We ran r²SCAN + SOC on BaSrVF6 (space group P-31c) and found that its total spin magnetisation (μ₀M_spin) is 0.21 T. We ran r²SCAN on CdCuAgSiTe<sub>4</sub> (space group I-4) and found that its thermal expansion contribution to the band gap temperature coefficient at 300 K is -0.08 meV/K, its thermal-expansion term of the zero-point band-gap renormalisation is -13 meV and its thermal expansion (TE) correction to the static-lattice bandgap at 300 K is -27 meV. We ran r²SCAN on Al<sub>2</sub>GaNb (space group I-4m2) and found that its V<sub>zz</sub> at the Nb nucleus is -6.56 ×10²¹ V/m², its Nb-site field-gradient asymmetry parameter is 0.00, its magnitude of C<sub>Q</sub>(Nb) is 50.7 MHz, its highest pure quadrupole resonance frequency of niobium is 8.46 MHz, its V<sub>zz</sub> at the Ga nucleus is -2.01 ×10²¹ V/m² and its Ga-site field-gradient asymmetry parameter is 0.00. When Zn<sub>6</sub>O<sub>11</sub>B<sub>3</sub>H (space group R3c) is calculated with r²SCAN shifted to the HSE06 gap, the photon energy hν at the 1 per micron onset of direct absorption is 4.98 eV, the calculated onset–gap separation (E<sub>onset</sub> − E<sub>gap</sub>) is 0.22 eV, the photon energy hν at the 10 per micron onset of direct absorption is 6.08 eV, the α<sub>dir</sub>(589 nm) is 0.00 per μm and the photovoltaic efficiency limit of a 0.5 μm film from direct optical transitions is 0.0 %. When Zn<sub>2</sub>Au<sub>4</sub>CuY (space group R-3m) is calculated with r²SCAN, the Fermi-level DOS projected onto Y 4d orbitals (per eV per Y atom) is 0.84, the Fermi-level DOS projected onto Cu 3d orbitals (per eV per Cu atom) is 0.10, the Fermi-level DOS projected onto Au 5d orbitals (per eV per Au atom) is 0.080 and the Fermi-level DOS projected onto Zn 3d orbitals (per eV per Zn atom) is 0.006. We ran GGA-PBEsol on HfTiSn (space group P-62m) and found that its near-Fermi-level density of states (DOS, window half-width ≈ 0.4 eV) is 0.692 states/eV per atom. When EuRa<sub>6</sub>Cl<sub>2</sub>F<sub>12</sub> (space group P-6) is calculated with r²SCAN, the closest Eu–F contact distance is 2.40 Å, the closest Ra–F contact distance is 2.68 Å and the closest Ra–Cl contact distance is 3.41 Å. When Cd<sub>3</sub>SeTe<sub>2</sub> (space group I4/mmm) (at 3 GPa) is calculated with GGA-PBEsol, the mean atomic volume is 24.4 Å3/atom. When Ba<sub>2</sub>SiN<sub>2</sub> (space group Cmce) is calculated with r²SCAN + SOC (remark: The undoped crystal's own electrons and holes change the coefficient by 10 μV/K or more up to 10²⁰ per cm³ at 300 K, up to 10²⁰ at 600 K and up to 10²¹ at 900 K, and the second set's often at heavier doping and lower temperature too. Those values, of which some even have their sign reversed, hang on the overlap, and on giving electrons and holes the same relaxation time. r2SCAN can close a real gap), the undoped Seebeck coefficient at 300 K is 2 μV K⁻¹, the undoped Seebeck coefficient at 600 K is -5 μV K⁻¹ and the undoped Seebeck coefficient at 900 K is -9 μV K⁻¹. We ran r²SCAN+rVV10 on PtBa<sub>3</sub>Sb<sub>2</sub> (space group Pnma) and found that its average net Bader charge per Ba atom is 1.23 e, its average net Bader charge per Pt atom is -1.16 e and its average net Bader charge per Sb atom is -1.27 e. We ran r²SCAN on ordered Ga<sub>0.25</sub>Sc<sub>0.25</sub>In<sub>0.5</sub>N (space group I4/mmm) (at 8 GPa) and found that its calculated minimum direct band gap is 2.189 eV. When ZnCuMg (space group P-4m2) is calculated with r²SCAN, the ε<sub>1</sub> at 633 nm is -19 and the imaginary part of the relative permittivity at 633 nm is 17. We ran r²SCAN on IrMnLiO<sub>6</sub> (space group P-31m) and found that its mean atomic volume is 10.4 Å3/atom. We ran r²SCAN on Mo<sub>2</sub>C (dimolybdenum carbide) (space group P-31m) and found that its mean vibrational wavenumber of the Mo sublattice is 184 cm-1 and its mean vibrational wavenumber of the C sublattice is 604 cm-1. We ran TPSS on TlHBr<sub>2</sub> (space group I4/mcm) and found that its mean atomic volume is 29.3 Å3/atom. We ran HSE06 + SOC on In<sub>4</sub>CdSb<sub>4</sub>Se (space group R3m) and found that its electrical conductivity per relaxation time σ/τ of the undoped material at 300 K is 0.092 ×10¹⁸ per Ω m s, its electrical conductivity per relaxation time σ/τ of the undoped material at 600 K is 0.47 ×10¹⁸ per Ω m s and its electrical conductivity per relaxation time σ/τ of the undoped material at 900 K is 1.0 ×10¹⁸ per Ω m s.